Computed values

| compound | symmetry | case | functional | result |
|---|---|---|---|---|
| ordered Sn0.25Si0.75 | Fmm2 | +1% (001) biaxial strain, out-of-plane dimension fixed | LDA | E_strain 2.465 meV/atom; average of the two in-plane principal stresses (tension taken as positive) 1.580 GPa |
| Na2H(BH4) | Pmc21 | - | r²SCAN | formation enthalpy -0.33 eV per atom |